Simulation summary

compound  theory  local spin moment on Ti [Bohr magnetons]
A15 Ti3Ir  r²SCAN+D3  0.33